Computed values

r2SCAN, against HSE06's band edges gives a H interstitial (H_i) in CuGaTe4Zn2 (#82) a position of the defect's donor level below E_CBM of 0.70 eV, an EA − EV of 0.78 eV, a distance of the deepest charge transition level from the closer band edge of 0.70 eV and a defect formation energy of interstitial hydrogen in the +1 charge state for EF at the top of the valence band of 1.26 eV.
r2SCAN, against HSE06's band edges predicts that an Ag interstitial (Ag_i) in Bi3Ga5O12 (#230) has a position of the defect's donor level below E_CBM of 1.08 eV, an EA − EV of 3.33 eV and a distance of the deepest charge transition level from the closer band edge of 1.08 eV.
a hydrogen-like model (on r2SCAN+rVV10's band mass) gives a P-on-Sn substitution (PSn) in O4Sn3 (#14) (remark: a hydrogen-like estimate) a position of the defect's donor level below E_CBM of 0.06 eV and a distance of the deepest charge transition level from the closer band edge of 0.06 eV.
r2SCAN, against HSE06's band edges gives a Cu interstitial (Cu_i) in AlCa2O6Ta (#14) a position of the defect's donor level below E_CBM of 0.59 eV, an EA − EV of 5.49 eV and a distance of the deepest charge transition level from the closer band edge of 2.32 eV.
a hydrogen-like model (on r2SCAN's band mass) gives a Li interstitial (Li_i) in CdP4Si2Zn (#82) (remark: a hydrogen-like estimate) a position of the defect's donor level below E_CBM of 0.04 eV and a distance of the deepest charge transition level from the closer band edge of 0.04 eV.
r2SCAN, against HSE06's band edges predicts that a Ni-on-Bi substitution (NiBi) in Bi3NbO7 (#20) has a position of the defect's donor level below E_CBM of 2.08 eV, an EA − EV of 1.26 eV and a distance of the deepest charge transition level from the closer band edge of 1.26 eV.
r2SCAN, against HSE06's band edges gives an Al antisite on the Ca site (AlCa) in CF-type Al2CaO4 a position of the defect's donor level below E_CBM of 1.29 eV, an EA − EV of 6.15 eV and a distance of the deepest charge transition level from the closer band edge of 1.29 eV.
r2SCAN+rVV10, against HSE06's band edges gives a Ni interstitial (Ni_i) in AgCuIn2Se2Te2 (#5) a position of the defect's donor level below E_CBM of 0.20 eV and a distance of the deepest charge transition level from the closer band edge of 0.20 eV.
r2SCAN+rVV10, against HSE06's band edges predicts that interstitial S in Hg3ZnS4 (P-43m) has a position of the defect's donor level below E_CBM of 0.40 eV and a distance of the deepest charge transition level from the closer band edge of 0.50 eV.
r2SCAN, against HSE06's band edges gives Fe on Mo's site in Zn2Mo3O8 (P63mc) a position of the defect's donor level below E_CBM of 2.24 eV, an EA − EV of 1.56 eV, a distance of the deepest charge transition level from the closer band edge of 1.36 eV, a defect emission peak energy of 0.86 eV and a classical energy barrier to non-radiative capture at the defect of 0.26 eV.
r2SCAN, against HSE06's band edges gives a Pd-on-Al substitution (PdAl) in ordered In0.25Al0.75P (#215) a position of the defect's donor level below E_CBM of 1.75 eV, an EA − EV of 1.16 eV and a distance of the deepest charge transition level from the closer band edge of 1.16 eV.
a hydrogen-like model (on r2SCAN's band mass) gives a Na interstitial (Na_i) in Ca3Cu2Mg2P4 (#164) (remark: a hydrogen-like estimate) a position of the defect's donor level below E_CBM of 0.03 eV and a distance of the deepest charge transition level from the closer band edge of 0.03 eV.
r2SCAN, against HSE06's band edges gives Ag on Zn's site in Zn2SiO4 (Pbca) a position of the defect's donor level below E_CBM of 3.60 eV, an EA − EV of 2.36 eV and a distance of the deepest charge transition level from the closer band edge of 2.29 eV.